Computed values

crystal & space group & theory & DOS effective mass m$_d$* of the conduction band [m_e] & CB effective density of states at 300 K [cm^-3] & CB1–CB2 separation [eV] & hole effective mass m$_p$* [m_e] & effective hole mass for density of states calculations [m_e] & valence band effective density of states N$_v$ at 300 K [cm^-3] \\
\hline
ScInSnF$_6$ & P3m1 & r²SCAN+rVV10 & 1.7 & 5.6e+19 & 0.46 & 6.2 & 7.9 & 5.6e+20 \\